{"formula": "Ga4GeSb2Se", "sg": "I-42m", "xc": "HSE06 hybrid DFT", "ΔH_f [eV/atom]": -0.27}
{"formula": "PaSbS4", "sg": "C2/m", "xc": "r2SCAN+rVV10", "volume [Å³ per atom]": 26.5}
{"formula": "Tl2HgUI6", "sg": "P1", "xc": "r2SCAN+U", "electron effective mass m_e* at 17° to [1−11] [m_e]": 49}
{"formula": "PbRh2(SeO3)4", "sg": "P1", "xc": "r2SCAN meta-GGA", "computed E_g (direct) [eV]": 1.97, "computed SOC-corrected band gap [eV]": 1.67}
{"formula": "Cu6SnWSe8", "sg": "F-43m", "xc": "r2SCAN meta-GGA", "vibrational free energy at 50 K [meV/atom]": 27, "vibrational free energy at 100 K [meV/atom]": 22, "vibrational free energy at 200 K [meV/atom]": 0.0, "vibrational free energy at 298 K [meV/atom]": -33, "vibrational free energy at 600 K [meV/atom]": -179, "vibrational free energy at 1000 K [meV/atom]": -431}
{"formula": "Au7InGe2", "sg": "I4/mmm", "xc": "r2SCAN meta-GGA", "density of states at the Fermi energy including spin-orbit interaction [per eV per atom]": 0.36}
{"formula": "LaGeAsO6", "sg": "P312", "case": "(11-22) surface", "xc": "r2SCAN meta-GGA", "surface formation energy [J/m^2]": 1.05}
{"formula": "Sc2Cd2O(001)", "sg": "P4/nmm", "xc": "r2SCAN+rVV10", "surface formation energy [J/m^2]": 1.28}
{"formula": "ZnSiP", "sg": "C2/m", "xc": "r2SCAN meta-GGA", "computed band-gap energy [eV]": 0.19}
{"formula": "Cr2CAs", "sg": "R-3m", "xc": "r2SCAN meta-GGA", "shear modulus [GPa]": 90.5, "E [GPa]": 230, "Poisson's ratio ν": 0.27, "crystal density [g/cm^3]": 6.57, "modulus of hydrostatic compression [GPa]": 167, "A^U": 0.28}
{"formula": "ZnGa4Al4", "sg": "I4/mmm", "xc": "r2SCAN meta-GGA", "zz component of the Zn electric-field-gradient tensor in its principal axis system [×10²¹ V/m²]": -1.23, "EFG asymmetry (Zn)": 0.00, "magnitude of the Zn quadrupole coupling constant [MHz]": 3.62, "highest Zn NQR frequency [MHz]": 1.09, "zz component of the Ga electric-field-gradient tensor in its principal axis system [×10²¹ V/m²]": 1.47, "EFG asymmetry (Ga)": 0.35}
{"formula": "Na2SeS", "sg": "P6_3mc", "case": "+0.8% biaxial strain in the (10-10) plane", "xc": "PET-OMat-S (machine-learned potential)", "strain energy [meV/atom]": 0.365, "mean in-plane stress σ_∥ (positive = tensile) [GPa]": 0.306}